Calculated properties

Q: What does HSEsol give for tetragonal AgGaMgTe3 in P-4, tetragonal?
A: The magnetic moment is 0.00 μB per formula unit.

Q: What does r2SCAN give for orthorhombic GeLaPt in Pmmn, orthorhombic?
A: The magnetic moment is 0.00 μB/formula unit.

Q: What does r2SCAN give for orthorhombic FeHfMo in Imma, orthorhombic?
A: The total magnetic moment is 0.00 μB/formula unit.

Q: What does r2SCAN give for ScRhCu2 in Pma2?
A: The magnetic moment is 0.00 μB per formula unit.

Q: What does r2SCAN give for Ba2CuSi2O7 in P-421m (remark: other calculations of this phase find no net moment)?
A: The magnetic moment per formula unit is 1.00 μB.

Task: estimate the vdW-DF3-opt2 result for ScTeI in Pmmn.
Answer: total moment μ_tot 0.00 μB per formula unit

Task: estimate the r2SCAN result for cubic FeZn6 in Fm-3m, cubic.
Answer: total magnetic moment 0.00 μB per formula unit

Task: estimate the r²SCAN+rVV10 result for monoclinic S4Sn2TeTl2 in C2/c, monoclinic.
Answer: net moment per formula unit 0.00 μB

Task: estimate the r2SCAN result for tetragonal As2Li2O8Th5 in I4/mmm, tetragonal.
Answer: magnetic moment 0.00 μB per formula unit

Q: What does r²SCAN+D4 give for monoclinic O6PoTe2 in P21/c, monoclinic?
A: The net moment is 0.00 μB/formula unit.

Q: What does r²SCAN+rVV10 give for rhombohedral As10Cs3Ga13 in R-3, rhombohedral?
A: The total spin moment is 0.00 μB/formula unit.

Q: What does HSE06 give for Ba2Cu(AsO4)2 in C2/m?
A: The magnetic moment per formula unit is 0.00 μB.

Q: What does r2SCAN give for monoclinic B2Ni8Pt in C2/m, monoclinic?
A: The net moment is 0.68 μB/formula unit.

Q: What does r2SCAN give for tetragonal Ba2Fe4O9Sr2 in P4/mmm, tetragonal?
A: The magnetic moment is 0.00 μB/formula unit.

Q: What does PBE0 give for CaSiF6 in Fm-3m?
A: The total magnetic moment per formula unit is 0.00 μB.

Q: What does r2SCAN give for cubic AlMgPd2 in Fm-3m, cubic?
A: The magnetic moment is 0.00 μB per formula unit.